{"formula": "Y2HfGeN2", "sg": "P63/mmc", "xc": "r2SCAN meta-GGA", "cell volume (12 atoms) [Å³]": 194.0}